DFT results

According to DFT-PBEsol, SrGaH5 (F-43m) (fixed BaGaH5 cell) (remark: doubtful: two programs disagree under PBEsol) has a lowest optical phonon at the zone centre (negative if imaginary) of 22.48 cm⁻¹. At the r²SCAN+D3(BJ) level, ScHBr2 (P63/mmc) (on the lattice of LuHBr2) shows a lowest optical phonon at the zone centre (negative if imaginary) of 14.39 cm⁻¹. According to r²SCAN+D3(BJ), C3IN (P21/m) (fixed C3BrN cell) has a lowest optical phonon at the zone centre (negative if imaginary) of 50.46 cm⁻¹. At the DFT-r2SCAN level, LaSc3S4 (Pm-3m) ((001) plane strained biaxially by +0.75%) shows a lowest optical phonon at the zone centre (negative if imaginary) of 93.28 cm⁻¹. According to DFT-PBEsol, Sc2MnNi2Sn (P-3m1) has a lowest optical phonon at the zone centre (negative if imaginary) of 98.76 cm⁻¹. At the DFT-PBEsol level, Mg2Be4S3Se3 (P3m1) shows a lowest optical phonon at the zone centre (negative if imaginary) of 33.21 cm⁻¹. According to DFT-PBEsol, Ta3V2CN4 (P-6m2) has a lowest optical phonon at the zone centre (negative if imaginary) of 91.57 cm⁻¹, a resistivity from phonons at 300 K (in the basal plane) of 22.43 μΩ cm, a resistivity from phonons at 300 K (along c) of 212.6 μΩ cm, an electron-phonon coupling constant λ of 0.248 and an electrons' mean free path at 300 K of 6.216 nm. According to DFT-r2SCAN, wolframite-type scandium tantalate (P2/c) has a lowest optical phonon at the zone centre (negative if imaginary) of 115.6 cm⁻¹. At the DFT (LDA) level, ZrSn2S5Se (P3m1) shows a lowest optical phonon at the zone centre (negative if imaginary) of 24.71 cm⁻¹. At the GFN1-xTB (tight binding) level, titanium trisulfide (TiS3) (Cmcm) (remark: doubtful: it relaxed to a cell whose proportions differ from the given one's by over 8%) shows a lowest optical phonon at the zone centre (negative if imaginary) of 99.64 cm⁻¹. According to r²SCAN+D3(BJ), Al4Se3S3 (Cm) (ε_[001] = +0.5%, uniaxial) has a lowest optical phonon at the zone centre (negative if imaginary) of 55.48 cm⁻¹. According to DFT-PBEsol, Cs2ScO6Cl (Fm-3m) has a lowest optical phonon at the zone centre (negative if imaginary) of -511.6 cm⁻¹. According to DFT-r2SCAN, CdZn4Se4Te (R3m) (at 0.5 GPa) has a lowest optical phonon at the zone centre (negative if imaginary) of 25.00 cm⁻¹. According to SevenNet-0 (machine-learned potential), RuRh4Ga5 (P4/mmm) (fixed RuRh4Al5 cell) has a lowest optical phonon at the zone centre (negative if imaginary) of 49.29 cm⁻¹. At the DFT-r2SCAN level, CsKAg2O4 (C2) shows a lowest optical phonon at the zone centre (negative if imaginary) of 55.94 cm⁻¹, a mean electronic relative permittivity of 3.663 and a long-wavelength refractive index (mean over directions) of 1.914. At the PET-OMat-S (machine-learned potential) level, dicobalt carbide (Co2C) (Pnnm) shows a lowest optical phonon at the zone centre (negative if imaginary) of 123.4 cm⁻¹.